Simulation summary

Task: estimate the PBEsol result for WSi [P4/nmm].
Answer: Debye characteristic temperature from elastic data 504.8 K

Q: What does PBEsol give for SnLiNO [No. 160]?
A: The Debye characteristic temperature from elastic data is 407.6 K.

Q: What does PET-OMAD-S (machine-learned potential) give for Hg$_2$Ba$_3$P$_4$ [No. 12]?
A: The Debye characteristic temperature from elastic data is 222.2 K.

Q: What does r2SCAN give for Y$_3$Li$_2$SrS$_6$ [No. 12]?
A: The Debye characteristic temperature from elastic data is 380.1 K.

Q: What does PBEsol give for PbCa$_2$Sb$_2$ [No. 71]?
A: The Debye characteristic temperature from elastic data is 212.3 K.

Q: What does LDA give for AlCu$_2$Ta [No. 123]?
A: The Debye characteristic temperature from elastic data is 370.6 K.

Task: estimate the PBEsol result for YCaSe$_2$ [No. 123].
Answer: Debye characteristic temperature from elastic data 335.1 K

Q: What does HSE06 give for Sc$_3$SeP$_2$ [No. 71]?
A: The Debye characteristic temperature from elastic data is 519.1 K.

Task: estimate the GFN1-xTB (tight binding) result for ordered Sn$_{0.2}$Ge$_{0.2}$Si$_{0.6}$ [No. 12].
Answer: Debye characteristic temperature from elastic data 344.9 K

Task: estimate the PBEsol result for TiGe$_3$C$_4$ [No. 160].
Answer: Debye characteristic temperature from elastic data 615.5 K

Task: estimate the PBEsol result for InPdCuY [No. 216].
Answer: Debye characteristic temperature from elastic data 234.8 K

Q: What does PBEsol give for TlHSiF$_6$ [No. 1]?
A: The Debye characteristic temperature from elastic data is 129.9 K.

Q: What does r2SCAN give for ordered Mg$_{0.75}$Hg$_{0.25}$Te$_{0.25}$Se$_{0.75}$ [No. 160]?
A: The Debye characteristic temperature from elastic data is 202.1 K.

Q: What does PBEsol give for ZnTa2O6 [P42/mnm]?
A: The Debye characteristic temperature from elastic data is 468.5 K.

Q: What does PBEsol give for ordered RbBa$_{0.5}$Sr$_{0.5}$I$_3$ [No. 146]?
A: The Debye characteristic temperature from elastic data is 87.85 K.

Q: What does PBEsol give for Al$_9$TiTa$_2$ [No. 69]?
A: The Debye characteristic temperature from elastic data is 557.9 K.